Calculated properties

A randomly mixed alloy of ZrFeSi₀.₇₅P₀.₂₅ in #62 was studied in DFT-r2SCAN, where its cell volume per atom equals 15.2 Å³ per atom.